Within HSE06 hybrid DFT, N on O's site next to a vacancy of Ga in InGaZnO4 (P2/m) (an ordered alloy) (remark: shallow levels aren't counted) is found to have a minimum stable defect charge q of -3 e.